| crystal | space group | method | result |
|---|---|---|---|
| Ge3Si | Pmn2_1, no. 31 | Tersoff (force field) | unit-cell volume 175.5 Å³; number of formula units Z 2 |
| Sr2Mg(BO3)2 | C2/m, no. 12 | r2SCAN | unit-cell volume 248.8 Å³; number of formula units Z 2 |
| SnSiC2 | P63mc | PBE | unit-cell volume 107.4 Å³; number of formula units Z 2 |
| AlInSiS | Cc, no. 9 | LDA | unit-cell volume 373.8 Å³; number of atoms in the cell 16 |